compound	symmetry	theory	result
CuPtCd₄	P4/mmm, no. 123	r2SCAN+SOC	conventional cell volume (6 atoms) 125.0 Å³
Cs₂BaCd₂S₄	C2/m, no. 12	PET-MAD-S 1.6 (machine-learned potential)	cell volume (18 atoms) 584.7 Å³; volume per atom 32.48 Å³